Q: What does r2SCAN+rVV10 give for a tetragonal tantalum dioxide (110)/rhombohedral KPrS2(0001) stack (remark: this method failed a lab check: work of separation)?
A: The ideal work of separation is 0.32 J m-2.